{"formula": "C11H10O3", "sg": "P21", "case": "substitutional nitrogen on the oxygen site, Wyck. 2a, frac. coords. 0.21 1.0 0.91", "xc": "HSE06", "(0/1-) charge transition level above the VBM [eV]": 1.60, "(0/1-) charge transition level below the CBM [eV]": 1.05}
{"formula": "ordered Hf0.75Zr0.25Sb0.5As0.5", "sg": "P3m1", "xc": "r2SCAN", "compression modulus [GPa]": 119}
{"formula": "MgZrIrIn", "sg": "F-43m", "case": "+3% uniaxial strain along [110], other dimensions held", "xc": "HISS", "computed band gap [eV]": 1.09}
{"formula": "vysotskite (PdS)", "sg": "P42/m", "case": "for T = 600 K", "xc": "r2SCAN", "phonon thermal conductivity along the a axis [W/mK]": 10, "lattice thermal conductivity along the b axis [W/mK]": 10, "κ_lat (c axis) [W/mK]": 8.1}